Calculated properties

RbY2CuS4 (Cmcm), CB electrons
functional: HSE06 + SOC
Seebeck coefficient S at T = 300 K and doping concentration 1e+18 cm⁻³: -465 uV/K
Seebeck coefficient S at T = 300 K and doping concentration 1e+19 cm⁻³: -271 uV/K
Seebeck coefficient S at T = 300 K and doping concentration 1e+20 cm⁻³: -106 uV/K
Seebeck coefficient S at T = 300 K and doping concentration 1e+21 cm⁻³: -23 uV/K

half-Heusler ZrRhBi, using the ZrRhSb cell parameters
functional: TPSSh
calculated band gap: 1.44 eV